First-principles data

Compound; Symmetry; Theory; Result
C18H30F2O2P2; P-1; r2SCAN+rVV10; "mean atoms-in-molecules (AIM) basin volume for C 9.3 Å3; mean atoms-in-molecules (AIM) basin volume for H 6.4 Å3; mean atoms-in-molecules (AIM) basin volume for P 15.7 Å3; mean atoms-in-molecules (AIM) basin volume for O 16.7 Å3; mean atoms-in-molecules (AIM) basin volume for F 14.5 Å3"
La4PSe3; I4/mmm; r2SCAN+rVV10; "mean atoms-in-molecules (AIM) basin volume for La 23.1 Å3; mean atoms-in-molecules (AIM) basin volume for P 33.2 Å3; mean atoms-in-molecules (AIM) basin volume for Se 32.6 Å3"